Simulation summary

With DFT-PBE, we obtain for NiAs-type NiTe [P63/mmc] a unit cell volume (Z = 2) of 73.85 Å³.